crystal  space group  theory  remark  result
tetragonal In<sub>2</sub>SnSe  I-42d  r2SCAN+SOC  The undoped crystal's own electrons and holes change the coefficient by 10 μV/K or more up to 10¹⁹ per cm³ at 300 K, up to 10²⁰ at 600 K and up to 10²⁰ at 900 K, and the second set's often at heavier doping and lower temperature too. Those values, of which some even have their sign reversed, hang on the gap, and on giving electrons and holes the same relaxation time. r2SCAN can close a real gap  Seebeck coefficient α at room temperature without doping -58 μV/K; Seebeck coefficient α at 600 K without doping -62 μV/K; Seebeck coefficient α at 900 K without doping -65 μV/K
orthorhombic CuPtGaO<sub>4</sub>  Imma  r2SCAN+SOC  The undoped crystal's own electrons and holes change the coefficient by 10 μV/K or more up to 10¹⁹ per cm³ at 600 K and up to 10²⁰ at 900 K, and the second set's often at heavier doping and lower temperature too. Those values, of which some even have their sign reversed, hang on the gap, and on giving electrons and holes the same relaxation time. r2SCAN usually makes a gap too narrow. HSE06 gives these bands a gap of 1.43 eV; The holes are so heavy that they may hop rather than move in bands, which the calculation assumes  undoped thermopower at room temperature with ∇T along c -583 μV/K; undoped thermopower at 600 K with ∇T along c -369 μV/K; undoped thermopower at 900 K with ∇T along c -299 μV/K
AgScSeS  R3m  r2SCAN+SOC  -  thermopower S (undoped, a direction, 900 K) -4 μV/K; undoped thermopower at 900 K with ∇T along c 140 μV/K
monoclinic Ba<sub>2</sub>MgGa<sub>2</sub>P<sub>4</sub>  C2/m  r2SCAN+SOC  The undoped crystal's own electrons and holes change the coefficient by 10 μV/K or more up to 10¹⁹ per cm³ at 600 K and up to 10²⁰ at 900 K, and the second set's often at heavier doping and lower temperature too. Those values, of which some even have their sign reversed, hang on the gap, and on giving electrons and holes the same relaxation time. r2SCAN usually makes a gap too narrow. HSE06 gives these bands a gap of 0.91 eV  intrinsic thermopower along the most conductive direction at room temperature 570 μV/K; intrinsic thermopower along the most conductive direction at 600 K -600 μV/K; intrinsic thermopower along the most conductive direction at 900 K -425 μV/K; Seebeck coefficient S of the undoped material at room temperature along the axis of second-highest conductivity -1019 μV/K; Seebeck coefficient S of the undoped material at 600 K along the axis of second-highest conductivity 478 μV/K; Seebeck coefficient S of the undoped material at 900 K along the axis of second-highest conductivity 391 μV/K
orthorhombic SrAg<sub>2</sub>SnS<sub>4</sub>  I222  r2SCAN+SOC  The undoped crystal's own electrons and holes change the coefficient by 10 μV/K or more up to 10¹⁸ per cm³ at 600 K and up to 10¹⁹ at 900 K, and the second set's often at heavier doping and lower temperature too. Those values hang on the gap, and on giving electrons and holes the same relaxation time. r2SCAN usually makes a gap too narrow. HSE06 gives these bands a gap of 1.11 eV  thermopower S (undoped, a direction, 300 K) -258 μV/K; thermopower S (undoped, a direction, 600 K) -144 μV/K; thermopower S (undoped, a direction, 900 K) -96 μV/K; intrinsic Seebeck coefficient along the b axis at room temperature 35 μV/K; intrinsic Seebeck coefficient along the b axis at 600 K 46 μV/K; intrinsic Seebeck coefficient along the b axis at 900 K 62 μV/K
marcasite-type osmium ditelluride  -  r2SCAN+SOC  The undoped crystal's own electrons and holes change the coefficient by 10 μV/K or more up to 10¹⁹ per cm³ at 900 K, and the second set's often at heavier doping and lower temperature too. Those values hang on the gap, and on giving electrons and holes the same relaxation time. r2SCAN usually makes a gap too narrow. HSE06 gives these bands a gap of 1.07 eV  thermopower S (undoped, a direction, 600 K) -43 μV/K; thermopower S (undoped, a direction, 900 K) -95 μV/K; intrinsic Seebeck coefficient along the b axis at 600 K -45 μV/K; intrinsic Seebeck coefficient along the b axis at 900 K -22 μV/K; undoped thermopower at 600 K with ∇T along c -200 μV/K; undoped thermopower at 900 K with ∇T along c -138 μV/K
monoclinic Ag<sub>2</sub>CdSiTe<sub>3</sub>Se  Cm  r2SCAN+SOC  The undoped crystal's own electrons and holes change the coefficient by 10 μV/K or more up to 10¹⁸ per cm³ at 600 K and up to 10¹⁹ at 900 K, and the second set's often at heavier doping and lower temperature too. Those values hang on the gap, and on giving electrons and holes the same relaxation time. r2SCAN usually makes a gap too narrow. HSE06 gives these bands a gap of 1.01 eV  intrinsic thermopower along the third most conductive direction at room temperature -759 μV/K; intrinsic thermopower along the third most conductive direction at 600 K -396 μV/K; intrinsic thermopower along the third most conductive direction at 900 K -284 μV/K
orthorhombic La<sub>2</sub>Ru<sub>3</sub>Ge<sub>5</sub>  Ibam  r2SCAN+SOC  The undoped crystal's own electrons and holes change the coefficient by 10 μV/K or more up to 10²¹ per cm³ at 300 K, up to 10²¹ at 600 K and up to 10²¹ at 900 K, and the second set's often at heavier doping and lower temperature too. Those values hang on the overlap, and on giving electrons and holes the same relaxation time. HSE06 gives these bands no gap  Seebeck coefficient α at room temperature without doping 21 μV/K; Seebeck coefficient α at 600 K without doping 5 μV/K; Seebeck coefficient α at 900 K without doping 1 μV/K
Nb3S5  P1  HSE06+SOC  -  intrinsic thermopower along the most conductive direction at room temperature 38 μV/K; intrinsic thermopower along the most conductive direction at 600 K 58 μV/K; intrinsic thermopower along the most conductive direction at 900 K 67 μV/K; Seebeck coefficient S of the undoped material at room temperature along the axis of second-highest conductivity 19 μV/K; Seebeck coefficient S of the undoped material at 600 K along the axis of second-highest conductivity 55 μV/K; Seebeck coefficient S of the undoped material at 900 K along the axis of second-highest conductivity 83 μV/K
tetragonal Sr<sub>2</sub>Cu<sub>2</sub>ZnO<sub>2</sub>S<sub>2</sub>  I4/mmm  r2SCAN+SOC  -  Seebeck coefficient α at 900 K without doping -358 μV/K
tetragonal CuCd<sub>2</sub>GaSe<sub>4</sub>  I-42m  r2SCAN+SOC  The undoped crystal's own electrons and holes change the coefficient by 10 μV/K or more up to 10¹⁸ per cm³ at 600 K and up to 10¹⁹ at 900 K, and the second set's often at heavier doping and lower temperature too. Those values, of which some even have their sign reversed, hang on the gap, and on giving electrons and holes the same relaxation time. r2SCAN usually makes a gap too narrow. HSE06 gives these bands a gap of 1.29 eV  Seebeck coefficient α at room temperature without doping -793 μV/K; Seebeck coefficient α at 600 K without doping -387 μV/K; Seebeck coefficient α at 900 K without doping -256 μV/K
orthorhombic ordered Cd<sub>0.25</sub>Zn<sub>0.75</sub>O  Pmn2<sub>1</sub>  r2SCAN+SOC  The undoped crystal's own electrons and holes change the coefficient by 10 μV/K or more up to 10¹⁹ per cm³ at 900 K, and the second set's often at heavier doping and lower temperature too. Those values, of which some even have their sign reversed, hang on the gap, and on giving electrons and holes the same relaxation time. r2SCAN usually makes a gap too narrow. HSE06 gives these bands a gap of 1.98 eV  Seebeck coefficient α at 600 K without doping -542 μV/K; Seebeck coefficient α at 900 K without doping -355 μV/K
tetragonal Pt<sub>5</sub>InAs  P4/mmm  r2SCAN+SOC  The undoped crystal's own electrons and holes change the coefficient by 10 μV/K or more up to 10²⁰ per cm³ at 300 K, up to 10²¹ at 600 K and up to 10²¹ at 900 K, and the second set's often at heavier doping and lower temperature too. Those values, of which some even have their sign reversed, hang on the overlap, and on giving electrons and holes the same relaxation time. r2SCAN can close a real gap. HSE06 gives these bands no gap  Seebeck coefficient α at room temperature without doping -3 μV/K; Seebeck coefficient α at 600 K without doping -5 μV/K; Seebeck coefficient α at 900 K without doping -9 μV/K
monoclinic Bi<sub>3</sub>AsS<sub>3</sub>  P2<sub>1</sub>/m  HSE06+SOC  -  Seebeck coefficient α at room temperature without doping 29 μV/K; Seebeck coefficient α at 600 K without doping 27 μV/K; Seebeck coefficient α at 900 K without doping 10 μV/K
orthorhombic LaAsTe  Pnma  r2SCAN+SOC  The undoped crystal's own electrons and holes change the coefficient by 10 μV/K or more up to 10¹⁸ per cm³ at 300 K, up to 10¹⁹ at 600 K and up to 10²⁰ at 900 K, and the second set's often at heavier doping and lower temperature too. Those values hang on the gap, and on giving electrons and holes the same relaxation time. r2SCAN usually makes a gap too narrow. HSE06 gives these bands a gap of 0.39 eV  thermopower S (undoped, a direction, 600 K) 38 μV/K; thermopower S (undoped, a direction, 900 K) 48 μV/K; intrinsic Seebeck coefficient along the b axis at room temperature -49 μV/K; intrinsic Seebeck coefficient along the b axis at 600 K -22 μV/K; intrinsic Seebeck coefficient along the b axis at 900 K -22 μV/K
monoclinic niobium oxide triiodide  C2  HSE06+SOC  -  intrinsic thermopower along the most conductive direction at 900 K 808 μV/K; Seebeck coefficient S of the undoped material at 900 K along the axis of second-highest conductivity -70 μV/K; intrinsic thermopower along the third most conductive direction at 900 K 471 μV/K
TaB  Cmcm  r2SCAN+SOC  The undoped crystal's own electrons and holes change the coefficient by 10 μV/K or more up to 10²¹ per cm³ at 300 K, up to 10²¹ at 600 K and up to 10²¹ at 900 K, and the second set's often at heavier doping and lower temperature too. Those values, of which some even have their sign reversed, hang on the overlap, and on giving electrons and holes the same relaxation time. r2SCAN can close a real gap. HSE06 gives these bands no gap  thermopower S (undoped, a direction, 300 K) -12 μV/K; thermopower S (undoped, a direction, 600 K) -22 μV/K; thermopower S (undoped, a direction, 900 K) -29 μV/K; intrinsic Seebeck coefficient along the b axis at room temperature -16 μV/K; intrinsic Seebeck coefficient along the b axis at 600 K -31 μV/K; intrinsic Seebeck coefficient along the b axis at 900 K -43 μV/K
orthorhombic Ba<sub>3</sub>AlSb<sub>3</sub>  Cmce  HSE06+SOC  -  Seebeck coefficient α at 900 K without doping -46 μV/K
SmAuSn  P63mc  HSE06  -  Seebeck coefficient α at room temperature without doping -16 μV/K; Seebeck coefficient α at 600 K without doping -18 μV/K; Seebeck coefficient α at 900 K without doping -15 μV/K
orthorhombic Ca<sub>2</sub>InN  Cmcm  r2SCAN+SOC  The undoped crystal's own electrons and holes change the coefficient by 10 μV/K or more up to 10²¹ per cm³ at 300 K, up to 10²¹ at 600 K and up to 10²¹ at 900 K, and the second set's often at heavier doping and lower temperature too. Those values hang on the overlap, and on giving electrons and holes the same relaxation time. r2SCAN can close a real gap. HSE06 gives these bands no gap  thermopower S (undoped, a direction, 300 K) 11 μV/K; thermopower S (undoped, a direction, 600 K) 13 μV/K; thermopower S (undoped, a direction, 900 K) 9 μV/K; intrinsic Seebeck coefficient along the b axis at room temperature 41 μV/K; intrinsic Seebeck coefficient along the b axis at 600 K 84 μV/K; intrinsic Seebeck coefficient along the b axis at 900 K 114 μV/K
stannite-type silver zinc tin sulfide  -  HSE06+SOC  -  Seebeck coefficient α at 900 K without doping -504 μV/K
Sc2TeS2  Immm  HSE06+SOC  -  thermopower S (undoped, a direction, 900 K) 630 μV/K; intrinsic Seebeck coefficient along the b axis at 900 K -470 μV/K; undoped thermopower at 900 K with ∇T along c -158 μV/K
K2Au2P2Se6  C2/m  HSE06+SOC  -  intrinsic thermopower along the most conductive direction at 900 K -529 μV/K; Seebeck coefficient S of the undoped material at 900 K along the axis of second-highest conductivity -671 μV/K; intrinsic thermopower along the third most conductive direction at 900 K -338 μV/K
Sr2NbO3N  Cmcm  HSE06+SOC  -  thermopower S (undoped, a direction, 900 K) -196 μV/K; intrinsic Seebeck coefficient along the b axis at 900 K -431 μV/K; undoped thermopower at 900 K with ∇T along c -156 μV/K
monoclinic KNdPdO<sub>3</sub>  C2/m  r2SCAN+SOC  The undoped crystal's own electrons and holes change the coefficient by 10 μV/K or more up to 10¹⁸ per cm³ at 600 K and up to 10²⁰ at 900 K, and the second set's often at heavier doping and lower temperature too. Those values, of which some even have their sign reversed, hang on the gap, and on giving electrons and holes the same relaxation time. r2SCAN usually makes a gap too narrow. In the DFT code and without spin-orbit coupling, HSE06 gives these bands a gap of 2.35 eV  Seebeck coefficient α at 600 K without doping -552 μV/K; Seebeck coefficient α at 900 K without doping -394 μV/K
trigonal ordered InSe<sub>0.5</sub>S<sub>0.5</sub>  P3m1  HSE06+SOC  -  Seebeck coefficient α at 600 K without doping -451 μV/K; Seebeck coefficient α at 900 K without doping -323 μV/K
orthorhombic NbO<sub>2</sub>I  Pnma  HSE06+SOC  -  Seebeck coefficient α at 900 K without doping -67 μV/K
In6Se7  P21/m  HSE06+SOC  -  Seebeck coefficient α at room temperature without doping -66 μV/K; Seebeck coefficient α at 600 K without doping -65 μV/K; Seebeck coefficient α at 900 K without doping -83 μV/K
monoclinic Ca<sub>2</sub>AgScTe<sub>4</sub>  P2/m  HSE06+SOC  -  intrinsic thermopower along the most conductive direction at 600 K 40 μV/K; intrinsic thermopower along the most conductive direction at 900 K -25 μV/K; Seebeck coefficient S of the undoped material at 600 K along the axis of second-highest conductivity -314 μV/K; Seebeck coefficient S of the undoped material at 900 K along the axis of second-highest conductivity -235 μV/K; intrinsic thermopower along the third most conductive direction at 600 K 619 μV/K; intrinsic thermopower along the third most conductive direction at 900 K 469 μV/K
chalcopyrite copper aluminium diselenide  I-42d  r2SCAN+SOC  -  thermopower S (undoped, a direction, 900 K) -673 μV/K; undoped thermopower at 900 K with ∇T along c -651 μV/K
monoclinic GaAl<sub>2</sub>Sb<sub>3</sub>  Cc  HSE06+SOC  -  Seebeck coefficient α at 900 K without doping -155 μV/K
hexagonal KHgSb  P6<sub>3</sub>/mmc  r2SCAN+SOC  The undoped crystal's own electrons and holes change the coefficient by 10 μV/K or more up to 10¹⁸ per cm³ at 300 K, up to 10²⁰ at 600 K and up to 10²⁰ at 900 K, and the second set's often at heavier doping and lower temperature too. Those values, of which some even have their sign reversed, hang on the gap, and on giving electrons and holes the same relaxation time. r2SCAN usually makes a gap too narrow. HSE06 gives these bands a gap of 0.29 eV  Seebeck coefficient α at room temperature without doping -160 μV/K; Seebeck coefficient α at 600 K without doping -116 μV/K; Seebeck coefficient α at 900 K without doping -102 μV/K